Calculated properties

monoclinic La$_{6}$Sb$_{3}$AsP$_{2}$ (space group C2/m) | r2SCAN+rVV10 | enthalpy of formation: -1.65 eV/atom
monoclinic Au$_{3}$Ag$_{6}$In$_{2}$ (space group C2/m) | AM05 (remark: doubtful: it includes the strain energy of another functional's geometry) | enthalpy of formation: -0.10 eV/atom
tetragonal Ti$_{4}$Pd$_{5}$Zn (space group P4/mmm) | DFT-r2SCAN | enthalpy of formation: -0.56 eV/atom
K3SeO4F (space group I4/mcm) | WC (remark: doubtful: it includes the strain energy of another functional's geometry) | enthalpy of formation: -1.60 eV/atom
triclinic Ga$_{9}$As$_{8}$N (space group P1) | DFT-r2SCAN | enthalpy of formation: -0.39 eV/atom
Tl2ReI2Br4 (space group C2/m) | r2SCAN+rVV10 | enthalpy of formation: -0.61 eV/atom
hexagonal GdAgSi (space group P-62m) | DFT-PBEsol | enthalpy of formation: -0.65 eV/atom
MgCu2-type SrAl$_{2}$ | DFT-r2SCAN | enthalpy of formation: -0.28 eV/atom
monoclinic Na$_{2}$S$_{4}$O$_{6}$·2H$_{2}$O (space group C2) | DFT-r2SCAN | enthalpy of formation: -1.29 eV/atom; vs measured: Na2S4O6(H2O)2 (phase not stated): formation enthalpy -550 kcal/mol, or -1.325 eV/atom (298 K)
monoclinic ordered Mg$_{0.8}$Hg$_{0.2}$O (space group C2/m) | WC (remark: doubtful: it includes the strain energy of another functional's geometry) | enthalpy of formation: -2.20 eV/atom
orthorhombic ordered InP$_{0.5}$Sb$_{0.5}$ (space group Pmc2$_{1}$) | DFT-HSE06 | enthalpy of formation: -0.24 eV/atom
tetragonal NaCa$_{3}$Mn$_{8}$Si$_{8}$ (space group P4/mmm) | DFT-PBEsol | enthalpy of formation: -0.31 eV/atom
Ca3Si9B36C (space group R3m) | DFT-r2SCAN | enthalpy of formation: -0.27 eV/atom
monoclinic Sr$_{2}$IrInO$_{6}$ (space group C2/m) | DFT-r2SCAN (remark: doubtful: it includes the strain energy of another functional's geometry) | enthalpy of formation: -2.08 eV/atom
SrGe2 (space group Pnma) | DFT-r2SCAN | enthalpy of formation: -0.56 eV/atom
Sc$_{5}$Ge$_{2.25}$Ga$_{0.75}$ (space group P6$_{3}$/mcm), random alloy | DFT-r2SCAN | enthalpy of formation: -0.84 eV/atom
monoclinic ScBS$_{3}$ (space group C2/m) | r2SCAN+D3(BJ)-ATM+SOC | enthalpy of formation: -1.22 eV/atom
Ca3Mg4Ag2La3 (space group Imm2) | DFT-PBEsol | enthalpy of formation: -0.13 eV/atom
KLi2PO3S (space group Cm) | DFT (LDA) (remark: doubtful: it includes the strain energy of another functional's geometry) | enthalpy of formation: -2.22 eV/atom
PbBe4SSe4 (space group I-4m2) | DFT-HSE06 | enthalpy of formation: -0.76 eV/atom
SrCuS$_{0.767}$Te$_{0.233}$F (space group P4/nmm), random alloy | DFT-r2SCAN | enthalpy of formation: -2.25 eV/atom
monoclinic Pt$_{7}$Cu$_{5}$ (space group C2/m) | DFT-r2SCAN | enthalpy of formation: -0.12 eV/atom
orthorhombic CuYS$_{2}$ (space group Pnma) | DFT-PBEsol | enthalpy of formation: -1.39 eV/atom
monoclinic CuWO$_{4}$ (space group P2$_{1}$/c) | r2SCAN+U | enthalpy of formation: -1.67 eV/atom; vs measured: CuWO4 (P-1): formation enthalpy -1105 kJ/mol (298 K)
monoclinic Tl$_{3}$YCl$_{6}$ (space group C2) | r2SCAN+rVV10 | enthalpy of formation: -1.78 eV/atom
cubic YbPdAuIn (space group F-43m) | DFT-PBEsol | enthalpy of formation: -0.67 eV/atom
rhombohedral KLi$_{2}$As (space group R3m) | DFT-PBEsol | enthalpy of formation: -0.57 eV/atom
tetragonal HfIn$_{2}$Ga (space group I4/mmm) | DFT-r2SCAN | enthalpy of formation: -0.26 eV/atom
rhombohedral Rb$_{2}$InAt$_{6}$O$_{18}$ (space group R-3) | DFT-r2SCAN | enthalpy of formation: -0.67 eV/atom
PbCo2V2O8 (space group I41cd) | r2SCAN+U | enthalpy of formation: -1.96 eV/atom
monoclinic Rb$_{2}$Cu$_{2}$HfTe$_{4}$ (space group C2/m) | MS-B86bl (remark: doubtful: it includes the strain energy of another functional's geometry) | enthalpy of formation: -0.70 eV/atom
cubic MgSnF$_{6}$ (space group Fm-3m) | PET-MAD-S 1.6 (machine-learned potential) | enthalpy of formation: -3.17 eV/atom